[optB88-vdW] AgCuSSiTe3Zn (space group P1, triclinic): mixing enthalpy with respect to Cm Cu2ZnSiSTe3 and Cm Ag2ZnSiSTe3 = 3.986 meV atom⁻¹